Calculated properties

Compound	Space group	Method	Result
Sr3Ga4Al2	C2/m	DFT-r2SCAN	unscreened intraband plasma energy 2.80 eV; smallest principal value of unscreened ħω_p 2.04 eV; lowest bulk plasmon energy 12.11 eV; solar absorptivity of the opaque material 46 %; luminous transmittance of a 10 nm thick film 18 %; spectral width of the indefinite-permittivity range 0.00 eV
Hf4ZnSnC2	P-6m2	DFT-r2SCAN	unscreened intraband plasma energy 3.81 eV; smallest principal value of unscreened ħω_p 1.44 eV; lowest bulk plasmon energy 16.87 eV; −Re(ε)/Im(ε) at a wavelength of 633 nm 0.04; solar absorptivity of the opaque material 45 %; luminous transmittance of a 10 nm thick film 30 %
hexagonal MoOs₃	P6₃/mmc	DFT-r2SCAN	unscreened intraband plasma energy 6.60 eV; smallest principal value of unscreened ħω_p 5.28 eV; lowest bulk plasmon energy 13.10 eV; solar absorptivity of the opaque material 36 %; luminous transmittance of a 10 nm thick film 19 %; spectral width of the indefinite-permittivity range 0.00 eV
YAgAl	Pnma	DFT-r2SCAN	unscreened intraband plasma energy 3.57 eV; smallest principal value of unscreened ħω_p 3.15 eV; lowest bulk plasmon energy 12.74 eV; −Re(ε)/Im(ε) at a wavelength of 633 nm 0.43; solar absorptivity of the opaque material 42 %; luminous transmittance of a 10 nm thick film 37 %
orthorhombic CaLaRhGa	Amm2	DFT-r2SCAN	unscreened intraband plasma energy 3.23 eV; smallest principal value of unscreened ħω_p 2.59 eV; lowest bulk plasmon energy 12.29 eV; −Re(ε)/Im(ε) at a wavelength of 633 nm 0.11; solar absorptivity of the opaque material 41 %; luminous transmittance of a 10 nm thick film 26 %
tetragonal CaCoBN	P4/nmm	DFT-r2SCAN	unscreened intraband plasma energy 2.47 eV; smallest principal value of unscreened ħω_p 0.35 eV; lowest bulk plasmon energy 13.52 eV; solar absorptivity of the opaque material 56 %; luminous transmittance of a 10 nm thick film 43 %; spectral width of the indefinite-permittivity range 0.39 eV
tetragonal Ta₄SiB	P4/mcc	DFT-r2SCAN	unscreened intraband plasma energy 3.81 eV; smallest principal value of unscreened ħω_p 3.01 eV; lowest bulk plasmon energy 21.94 eV; solar absorptivity of the opaque material 45 %; luminous transmittance of a 10 nm thick film 20 %; spectral width of the indefinite-permittivity range 0.00 eV
triclinic Nb₂V₄W₅	P1̄	DFT-r2SCAN	unscreened intraband plasma energy 5.48 eV; smallest principal value of unscreened ħω_p 5.08 eV; lowest bulk plasmon energy 10.74 eV; −Re(ε)/Im(ε) at a wavelength of 633 nm 0.08; solar absorptivity of the opaque material 35 %; luminous transmittance of a 10 nm thick film 18 %
Bi2InTe4	R-3m	r2SCAN+rVV10	unscreened intraband plasma energy 2.54 eV; smallest principal value of unscreened ħω_p 2.29 eV; interband absorption edge 0.66 eV; solar absorptivity of the opaque material 44 %; luminous transmittance of a 10 nm thick film 14 %; interband ε2 averaged over 800–2500 nm 14
tetragonal Dy₂MgSi₂	P4/mbm	DFT-r2SCAN	unscreened intraband plasma energy 2.77 eV; smallest principal value of unscreened ħω_p 2.44 eV; lowest bulk plasmon energy 14.85 eV; solar absorptivity of the opaque material 53 %; luminous transmittance of a 10 nm thick film 23 %; spectral width of the indefinite-permittivity range 0.00 eV
monoclinic Y₄Sb₂AsS	P2/m	r2SCAN+rVV10	unscreened intraband plasma energy 3.64 eV; smallest principal value of unscreened ħω_p 3.53 eV; lowest bulk plasmon energy 0.95 eV; photon-energy span of the clear window above the plasmon 0.00 eV; solar absorptivity of the opaque material 63 %; luminous transmittance of a 10 nm thick film 43 %
tetragonal Pt₃ZnAl₂	P4/mmm	DFT-r2SCAN	unscreened intraband plasma energy 7.02 eV; smallest principal value of unscreened ħω_p 5.92 eV; lowest bulk plasmon energy 19.12 eV; −Re(ε)/Im(ε) at a wavelength of 633 nm 0.28; solar absorptivity of the opaque material 36 %; luminous transmittance of a 10 nm thick film 39 %
orthorhombic Ag₅ZnAl₂	Pbam	DFT-r2SCAN	unscreened intraband plasma energy 7.31 eV; smallest principal value of unscreened ħω_p 6.56 eV; lowest bulk plasmon energy 10.30 eV; −Re(ε)/Im(ε) at a wavelength of 633 nm 0.61; solar absorptivity of the opaque material 26 %; luminous transmittance of a 10 nm thick film 19 %
tetragonal Ca₂Cu₃Ga₅	P4̄m2	DFT-r2SCAN	unscreened intraband plasma energy 5.34 eV; smallest principal value of unscreened ħω_p 2.68 eV; lowest bulk plasmon energy 12.99 eV; −Re(ε)/Im(ε) at a wavelength of 633 nm 0.34; solar absorptivity of the opaque material 34 %; luminous transmittance of a 10 nm thick film 19 %
orthorhombic PdPt₃As	Cmcm	DFT-r2SCAN	unscreened intraband plasma energy 5.36 eV; smallest principal value of unscreened ħω_p 5.02 eV; lowest bulk plasmon energy 22.39 eV; −Re(ε)/Im(ε) at a wavelength of 633 nm 0.28; solar absorptivity of the opaque material 35 %; luminous transmittance of a 10 nm thick film 25 %
tetragonal Sc₂NiZn	P4/mmm	DFT-r2SCAN	unscreened intraband plasma energy 4.94 eV; smallest principal value of unscreened ħω_p 4.77 eV; lowest bulk plasmon energy 13.61 eV; solar absorptivity of the opaque material 44 %; luminous transmittance of a 10 nm thick film 37 %; spectral width of the indefinite-permittivity range 0.00 eV
tetragonal Ca₂YSn₉	P4/mmm	DFT-r2SCAN	unscreened intraband plasma energy 5.69 eV; lowest bulk plasmon energy 13.49 eV; −Re(ε)/Im(ε) at a wavelength of 633 nm 1.3; solar absorptivity of the opaque material 20 %; luminous transmittance of a 10 nm thick film 18 %; spectral width of the indefinite-permittivity range 0.00 eV
SrCaGe2	Pmc21	DFT-r2SCAN	unscreened intraband plasma energy 2.19 eV; smallest principal value of unscreened ħω_p 1.74 eV; lowest bulk plasmon energy 12.46 eV; solar absorptivity of the opaque material 61 %; luminous transmittance of a 10 nm thick film 23 %; spectral width of the indefinite-permittivity range 0.00 eV
monoclinic Ag₂Zn₂Ga	C2/c	DFT-r2SCAN	unscreened intraband plasma energy 7.61 eV; smallest principal value of unscreened ħω_p 7.37 eV; lowest bulk plasmon energy 11.83 eV; −Re(ε)/Im(ε) at a wavelength of 633 nm 0.45; solar absorptivity of the opaque material 26 %; luminous transmittance of a 10 nm thick film 15 %
ZrNbAl2	P4/mmm	DFT-r2SCAN	unscreened intraband plasma energy 5.60 eV; smallest principal value of unscreened ħω_p 5.54 eV; lowest bulk plasmon energy 17.04 eV; −Re(ε)/Im(ε) at a wavelength of 633 nm 0.21; solar absorptivity of the opaque material 40 %; luminous transmittance of a 10 nm thick film 32 %
monoclinic Y₂Pt₆Ge	C2/m	DFT-r2SCAN	unscreened intraband plasma energy 3.66 eV; smallest principal value of unscreened ħω_p 3.38 eV; lowest bulk plasmon energy 12.75 eV; −Re(ε)/Im(ε) at a wavelength of 633 nm 0.03; solar absorptivity of the opaque material 42 %; luminous transmittance of a 10 nm thick film 21 %
hexagonal LaCo₆Si₆	P6/mmm	DFT-r2SCAN	unscreened intraband plasma energy 3.51 eV; smallest principal value of unscreened ħω_p 1.85 eV; lowest bulk plasmon energy 16.78 eV; solar absorptivity of the opaque material 47 %; luminous transmittance of a 10 nm thick film 32 %; spectral width of the indefinite-permittivity range 0.38 eV
hexagonal YHg₃	P6₃/mmc	DFT-r2SCAN	unscreened intraband plasma energy 5.18 eV; smallest principal value of unscreened ħω_p 5.11 eV; lowest bulk plasmon energy 11.14 eV; −Re(ε)/Im(ε) at a wavelength of 633 nm 0.93; solar absorptivity of the opaque material 29 %; luminous transmittance of a 10 nm thick film 30 %
orthorhombic CaIn₆Bi	Cmmm	DFT-r2SCAN	unscreened intraband plasma energy 6.02 eV; smallest principal value of unscreened ħω_p 5.77 eV; lowest bulk plasmon energy 11.30 eV; −Re(ε)/Im(ε) at a wavelength of 633 nm 1.4; solar absorptivity of the opaque material 18 %; luminous transmittance of a 10 nm thick film 17 %
simple cubic Sn	-	DFT-r2SCAN	unscreened intraband plasma energy 10.31 eV; lowest bulk plasmon energy 13.71 eV; −Re(ε)/Im(ε) at a wavelength of 633 nm 4.7; solar absorptivity of the opaque material 7 %; luminous transmittance of a 10 nm thick film 20 %; interband ε2 averaged over 800–2500 nm 47
hexagonal MoCoP	P6̄2m	DFT-r2SCAN	unscreened intraband plasma energy 2.12 eV; lowest bulk plasmon energy 23.94 eV; solar absorptivity of the opaque material 44 %; luminous transmittance of a 10 nm thick film 19 %; spectral width of the indefinite-permittivity range 0.00 eV; interband ε2 averaged over 800–2500 nm 41
MgPdIn4	I4/mcm	DFT-r2SCAN	unscreened intraband plasma energy 5.44 eV; smallest principal value of unscreened ħω_p 4.54 eV; lowest bulk plasmon energy 11.80 eV; −Re(ε)/Im(ε) at a wavelength of 633 nm 0.52; solar absorptivity of the opaque material 26 %; luminous transmittance of a 10 nm thick film 15 %
VCr2Mn	F-43m	DFT-r2SCAN	unscreened intraband plasma energy 2.62 eV; lowest bulk plasmon energy 9.75 eV; solar absorptivity of the opaque material 45 %; luminous transmittance of a 10 nm thick film 15 %; interband ε2 averaged over 800–2500 nm 29
monoclinic Y₂Cu₇Al₃	P2/m	DFT-r2SCAN	unscreened intraband plasma energy 4.92 eV; smallest principal value of unscreened ħω_p 4.36 eV; lowest bulk plasmon energy 13.95 eV; −Re(ε)/Im(ε) at a wavelength of 633 nm 0.93; solar absorptivity of the opaque material 34 %; luminous transmittance of a 10 nm thick film 46 %
monoclinic AgSe₂	C2/m	r2SCAN+rVV10	unscreened intraband plasma energy 2.18 eV; smallest principal value of unscreened ħω_p 0.98 eV; lowest bulk plasmon energy 17.22 eV; solar absorptivity of the opaque material 57 %; luminous transmittance of a 10 nm thick film 53 %; spectral width of the indefinite-permittivity range 0.03 eV
monoclinic CaLa₅Ir₄	C2/m	DFT-r2SCAN	unscreened intraband plasma energy 2.68 eV; smallest principal value of unscreened ħω_p 2.31 eV; lowest bulk plasmon energy 11.26 eV; solar absorptivity of the opaque material 48 %; luminous transmittance of a 10 nm thick film 25 %; spectral width of the indefinite-permittivity range 0.00 eV
Y2AsSe	I41/amd	DFT-r2SCAN	unscreened intraband plasma energy 4.67 eV; smallest principal value of unscreened ħω_p 4.11 eV; lowest bulk plasmon energy 1.70 eV; photon-energy span of the clear window above the plasmon 0.38 eV; solar absorptivity of the opaque material 52 %; luminous transmittance of a 10 nm thick film 75 %